First-principles data

At the r2SCAN+rVV10 level, AlTe (#164) shows an energy above the convex hull of 6 meV per atom, a cohesive energy per atom of 3.56 eV atom⁻¹, a crystal density of 4.08 g cm⁻³ and a formation energy with SOC of -0.426 eV atom⁻¹.
At the r2SCAN+rVV10 level, TaKH2Cl8 (#2) shows an energy above the convex hull of 20 meV per atom, a cohesive energy per atom of 3.47 eV atom⁻¹, a crystal density of 2.79 g cm⁻³ and a formation energy with SOC of -1.433 eV atom⁻¹.
According to r2SCAN+U, MnAgF4 (#109) has an energy above the convex hull of 40 meV per atom and a crystal density of 4.63 g cm⁻³.
At the r2SCAN+U level, PuK2Br6 (#12) shows an energy above the convex hull of 13 meV per atom and a crystal density of 4.11 g cm⁻³.
According to r²SCAN, NpTl2RbF8 (#119) has an energy above the convex hull of 40 meV per atom, a cohesive energy per atom of 4.36 eV atom⁻¹, a crystal density of 6.45 g cm⁻³ and a formation energy with SOC of -2.978 eV atom⁻¹.
At the r2SCAN+rVV10 level, SnAc2O2 (#139) shows an energy above the convex hull of 0.0 meV per atom, a cohesive energy per atom of 6.09 eV atom⁻¹, a crystal density of 7.74 g cm⁻³ and a formation energy with SOC of -2.728 eV atom⁻¹.
At the r²SCAN level, Bi2Si2O7 (#12) shows an energy above the convex hull of 53 meV per atom, a cohesive energy per atom of 5.31 eV atom⁻¹, a crystal density of 6.38 g cm⁻³ and a formation energy with SOC of -2.143 eV atom⁻¹.
At the r²SCAN level, alpha-EuB3O6 shows an energy above the convex hull of 19 meV per atom, a cohesive energy per atom of 6.57 eV atom⁻¹ and a crystal density of 4.64 g cm⁻³.
According to r²SCAN, K2ZnZr2F12·6H2O (#14) has an energy above the convex hull of 0.0 meV per atom, a cohesive energy per atom of 4.31 eV atom⁻¹ and a crystal density of 2.84 g cm⁻³.
According to r2SCAN+rVV10, Bi2Ca4O (#11) has an energy above the convex hull of 96 meV per atom, a cohesive energy per atom of 4.06 eV atom⁻¹, a crystal density of 4.92 g cm⁻³ and a formation energy with SOC of -1.643 eV atom⁻¹.
At the r2SCAN+rVV10 level, BaAcAgS3 (Cmcm) shows an energy above the convex hull of 9 meV per atom, a cohesive energy per atom of 5.02 eV atom⁻¹, a crystal density of 5.78 g cm⁻³ and a formation energy with SOC of -1.936 eV atom⁻¹.
According to r2SCAN+U, SnMo(PO4)2 (C2/m) has an energy above the convex hull of 92 meV per atom, a crystal density of 4.21 g cm⁻³ and a formation energy with SOC of -2.190 eV atom⁻¹.